Computed values

| compound | space group | theory | result |
|---|---|---|---|
| monoclinic SiGe₂P₄ | P2₁/m | r2SCAN | unit cell volume (Z = 2) 319.4 Å³; volume per atom 22.81 Å³ |
| AgSbSe2S | Cmc21 | PBEsol | unit cell volume (Z = 4) 461.9 Å³ |